Computed values

Within DFT-HSE06, a (010)-oriented surface of TaPdBa4O8 [Cmmm] (top layer 2 O, then 2 Ba, from the bulk band edges) is found to have a surface ionization potential of 3.5 eV.
Within DFT-r2SCAN, ScMgTi [P4/nmm] is found to have a Ti–Ti nearest-neighbor distance of 2.91 Å, a nearest-neighbour Sc–Ti distance of 3.04 Å and a Mg–Mg nearest-neighbor distance of 3.13 Å.
Ga4Pt2Pd2Sr3 [P-3m1] was studied in DFT-r2SCAN, where its electric field gradient V_zz at Pd equals 3.91 ×10²¹ V/m², its asymmetry parameter η of the Pd EFG tensor equals 0.00, its magnitude of C_Q(Pd) equals 62.5 MHz and its highest Pd NQR frequency equals 18.7 MHz.
C3H10CuO8 [P-1] was studied in r²SCAN+rVV10, where its elastic shear modulus equals 12.4 GPa, its E equals 32.6 GPa, its Poisson's ratio ν equals 0.31, its ρ equals 2.18 g/cm³, its K equals 26.0 GPa and its universal anisotropy index A^U equals 2.0.
The 99Ru Mössbauer spectrum of InPdRuSc [F-43m] was studied in DFT-r2SCAN, where its δ_IS (Ru, rel. to Ru metal) equals -0.58 mm/s and its Ru quadrupole coupling constant equals 0.00 mm/s.
A (001)-oriented surface of Ru6Mo [C2/m] (film 11.9 angstroms in thickness) was studied in DFT-r2SCAN, where its mean nearest-neighbour (NN) spacing equals 2.578 Å, its height difference between the highest and lowest nuclei in the film equals 10.74 Å and its shortest interatomic distance equals 2.489 Å.
Within DFT-r2SCAN, TaBa3LiO6 [R-3c] is found to have a calculated bandgap energy of 3.9 eV.
Within r²SCAN shifted to the HSE06 gap, CaP3O9 [C2221] is found to have a refractive index n_a at 589 nm of 1.81, an index of refraction for b-polarized light (589 nm) of 0.18 and a n_c(589 nm) of 1.58.
Within DFT-r2SCAN, a (110)-oriented surface of Mn4AgO8 [I4/m] (top layer Ag, then O) is found to have a workfunction of 4.7 eV.
Within DFT-r2SCAN, VHf6As2 [P-62m] is found to have a C11 of 198 GPa, a C12 of 126 GPa, a C13 of 99.5 GPa, a C33 of 168 GPa and a C44 of 94.6 GPa.
PdBaH2 [R-3m] was studied in vdW-DF-cx, where its elastic tensor component C13 equals 23.93 GPa, its elastic tensor component C33 equals 26.61 GPa, its elastic tensor component C44 equals 4.67 GPa, its Poisson's ratio ν_H in the Hill approximation equals 0.370, its longitudinal sound velocity v_l (polycrystalline) equals 2.794 km s⁻¹ and its shear sound speed (polycrystalline) equals 1.268 km s⁻¹.
Within DFT-r2SCAN, the (10-10) surface of Sc3AuGa5 [P-62m] (ending in ScAuGa over Ga) is found to have a workfunction of 3.8 eV.
Lu3PO3 [C2/m] was studied in DFT-r2SCAN, where its valence-band separation E_v1 − E_v2 equals 0.05 eV.
Within DFT-r2SCAN, NaGeSbO5 [C2/c] (calculated at 600 K) is found to have a κ_ph ∥ a of 2.0 W/(m·K), a κ_L,b of 1.7 W/(m·K) and a lattice thermal conductivity along [001] of 2.1 W/(m·K).
Within HSE12s, Pt2Fe [I41/amd] (without spin polarization) is found to have a mean atomic volume of 14 Å³/atom.
Within r²SCAN with HSE06 band edges, the Cd(Ag) defect in AlCd2AgS4 [I-42m] (in the growth limit that most favours this defect) is found to have a formation energy for E_F in the middle of the band gap of -0.07 eV.
Within DFT-PBEsol, In2V3ZrC2 [P3m1] (remark: without LO-TO splitting) is found to have a top zone-centre optical mode of 681 cm-1.
The Pr(K) defect in KH3Se2O8 [P21/c] was studied in DFT-HSE06 (remark: further charges may be stable; 4f levels left out), where its (2+/0) CTL above the VBM equals 2.87 eV and its (2+/0) CTL below the CBM equals 2.96 eV.
Within DFT-r2SCAN, C15 ZrMo2 [Fd-3m] is found to have an interband contribution to ε_2 at 0.5 eV of 32, an interband contribution to ε_2 at 0.75 eV of 25, an interband contribution to ε_2 at 1 eV of 44, an interband contribution to ε_2 at 1.25 eV of 45, an interband contribution to ε_2 at 1.5 eV of 52 and an interband contribution to ε_2 at 2 eV of 40.
Ag2Al2Te3Se [C2] was studied in r²SCAN+rVV10 and r²SCAN, where its average ħω_LO equals 30 meV.
Co2ZrHf2 [P4/mbm] was studied in DFT-r2SCAN, where its magnitude of C_Q(Zr) equals 48.0 MHz, its highest Zr NQR frequency equals 14.4 MHz, its electric field gradient V_zz at Co equals 6.22 ×10²¹ V/m², its asymmetry parameter η of the Co EFG tensor equals 0.31, its magnitude of C_Q(Co) equals 63.2 MHz and its highest Co NQR frequency equals 13.4 MHz.
Sr6N3ClF2 [P-3m1] was studied in r²SCAN shifted to the HSE06 gap, where its long-wavelength limit of the optical refractive index n_∞ equals 2.06, its electronic dielectric constant equals 4.26, its refractive index at 589 nm equals 2.19, its zero-frequency electronic birefringence Δn(0) equals 0.015, its birefringence (λ = 589 nm) equals 0.002 and its Abbe coefficient equals 8.2.
Within DFT-r2SCAN, SnCdGeAsP [P1] is found to have a centroid of the Cd-projected phonon DOS of 85 cm-1, a centroid of the Sn-projected phonon DOS of 123 cm-1, a centroid of the Ge-projected phonon DOS of 161 cm-1, a centroid of the As-projected phonon DOS of 166 cm-1 and a centroid of the P-projected phonon DOS of 265 cm-1.
Within r²SCAN with HSE06 band edges, the Mg(Zr) defect in ZrMg4N4 [P-1] is found to have a number of unpaired electrons in the -1 charge state of 1 and a number of unpaired electrons in the -2 charge state of 0.00.